DFT results

r2SCAN meta-GGA run on Ta3RhGe2C (P3m1, No. 156) finished: conventional cell volume (7 atoms) = 105.1 Å³
GGA-PBE run on CaCu3Pt4O12 (Im-3, No. 204) finished: unit cell volume (40 atoms) = 438.7 Å³, volume per atom = 10.97 Å³
PW91 run on ScAlO3 (Pm-3m) finished: cell volume V = 48.31 Å³, number of formula units Z = 1, volume per atom = 9.661 Å³
r2SCAN meta-GGA run on Lu2Ru3Cd (P63/mmc, No. 194) finished: unit cell volume = 219.1 Å³, number of atoms in the cell = 12
PET-OMat-S (machine-learned potential) run on NiPb4 (Fmmm, No. 69) finished: unit cell volume (Z = 4) = 570.4 Å³
PET-OMat-S (machine-learned potential) run on AlGe3C3N (Pm, No. 6) finished: cell volume = 95.36 Å³, number of atoms in the cell = 8
GGA-PBEsol run on BaSrCa4La2Ni2 (I4/mmm, No. 139) finished: unit cell volume = 697.9 Å³, number of formula units Z = 2
GGA-PBE run on Cs3ZnCl5 (I4/mcm, No. 140) finished: volume of the conventional unit cell = 1321 Å³, number of formula units Z = 4, volume per atom = 36.70 Å³
HSE06 hybrid DFT run on CaCu3CoGe2TaO12 (P-1) finished: unit cell volume = 194.6 Å³, number of formula units Z = 1
HSE06 hybrid DFT run on CdHgZn2Te4 (Pm, No. 6) finished: conventional cell volume (8 atoms) = 256.8 Å³
N12 run on CuInSe2 (P-4m2) finished: conventional cell volume (Z = 1) = 97.32 Å³, volume per atom = 24.33 Å³
r2SCAN meta-GGA run on Au2ZnSiS4 (Pmn21, No. 31) finished: unit-cell volume = 338.2 Å³, number of formula units Z = 2, volume per atom = 21.14 Å³
r²SCAN+rVV10 run on IrPSe4 (P2/m, No. 10) finished: conventional cell volume (Z = 1) = 129.0 Å³
PET-OMAD-S (machine-learned potential) run on Au2AgSn (P-6m2, No. 187) finished: unit-cell volume (Z = 1) = 84.55 Å³
r2SCAN meta-GGA run on AgNi6S8 (R-3, No. 148) finished: cell volume (hexagonal axes) = 729.5 Å³, number of atoms in the cell = 45
BEEF-vdW run on HfPtPd2 (P4/mmm, No. 123) finished: unit cell volume = 65.72 Å³, number of atoms in the cell = 4, volume per atom = 16.43 Å³
GGA-PBE run on CuInPCl (P-6m2, No. 187) finished: conventional cell volume = 96.18 Å³, number of formula units Z = 1, volume per atom = 24.05 Å³
PET-OMat-S (machine-learned potential) run on Ca4TeSIBr (P2/m, No. 10) finished: conventional cell volume (Z = 1) = 237.9 Å³
PET-OMAD-S (machine-learned potential) run on ferroelectric lithium metatantalate finished: cell volume V (hexagonal axes, Z = 6) = 314.8 Å³
GGA-PBE run on red bronze KMo3O9 finished: unit cell volume (Z = 4) = 772.2 Å³
HSE06 hybrid DFT run on Pb3SSeTe (C2/m, No. 12) finished: volume of the conventional unit cell = 721.9 Å³, number of atoms in the cell = 24
r²SCAN+U run on Lu24Cu23SbO72 (P-1, No. 2) finished: cell volume V = 1309 Å³, number of formula units Z = 1, volume per atom = 10.91 Å³
r2SCAN meta-GGA run on TiSnSb (Fddd) finished: volume of the unit cell = 1047 Å³, number of atoms in the cell = 48
r2SCAN meta-GGA run on AlB2-type ScB2 (P6/mmm) finished: unit cell volume (Z = 1) = 30.30 Å³